Computed values

At the DFT-r2SCAN level, Rb4Sr4BiV3O16 (P-1) (element: O) shows a formation energy of a surface O vacancy of 0.24 eV.